Computed values

Calculations on scandium digermanide (ScGe2) in Fddd, No. 70 with MACE-MPA-0 (machine-learned potential) yield a conventional cell volume (Z = 8) of 477.1 Å³.
With AM05, we obtain for CaAu2Cd in Fm-3m, No. 225 a cell volume V of 323.3 Å³ and a number of formula units Z of 4.